- Eu3RbF10 (space group Fm-3m, No. 225): r2SCAN isochoric specific heat at 298 K 0.426 J/(g K)
- Li2SnO6H6 (space group P2_1/c, No. 14): r2SCAN isochoric specific heat at 298 K 0.872 J/(g K)
- Zr2HfMg3N6 (space group C2/m, No. 12): r2SCAN isochoric specific heat at 298 K 0.439 J/(g K)
- LaKP4O12 (space group P2_1, No. 4): r2SCAN isochoric specific heat at 298 K 0.588 J/(g K)
- GaSr3N3 (space group P6_3/m, No. 176): r2SCAN isochoric specific heat at 298 K 0.399 J/(g K)
- In2Ag2TeS3 (space group C2, No. 5): r2SCAN+rVV10 isochoric specific heat at 298 K 0.280 J/(g K)
- PbTeO3 (space group P41): r2SCAN isochoric specific heat at 298 K 0.270 J/(g K)
- MnS2O6F2 (space group P-3): r2SCAN+U+rVV10 isochoric specific heat at 298 K 0.714 J/(g K)
- Zn3Al2S6 (space group R3): r2SCAN isochoric specific heat at 298 K 0.540 J/(g K)
- BaSc2P4O14 (space group P-1, No. 2): r2SCAN isochoric specific heat at 298 K 0.587 J/(g K)
- tetradymite (Bi2Te2S) (space group R-3m, No. 166): r2SCAN+rVV10 isochoric specific heat at 298 K 0.173 J/(g K)
- IrTe6I3 (space group R-3c, No. 167): r2SCAN+rVV10 isochoric specific heat at 298 K 0.182 J/(g K)
- Li2TeO4 (space group P4_122, No. 91): r2SCAN isochoric specific heat at 298 K 0.611 J/(g K)